compound	space group	functional	result
MgCo4Si6	I-42m	DFT-r2SCAN	mean Bader charge on magnesium atoms 1.64 e; mean Bader charge on cobalt atoms -1.00 e; mean Bader charge on silicon atoms 0.39 e
C12H18Mn3N4O18	P-1	r2SCAN+U+rVV10	mean Bader charge on nitrogen atoms -1.33 e; mean Bader charge on hydrogen atoms 0.58 e; mean Bader charge on manganese atoms 1.60 e; mean Bader charge on carbon atoms 1.09 e; mean Bader charge on oxygen atoms -1.28 e